Calculated properties

Sc2TaC2 (P-3m1) by phonons alone in PBEsol, at 300 K, with spin-orbit coupling => ρph(300 K) with SOC 15.76 μΩ cm, electron mean free path at 300 K including spin-orbit coupling 10.6 nm